Calculated properties

U2Ir3Ga (space group P6_3/mmc, #194)
functional: r²SCAN
volume: 17.6 Å^3/atom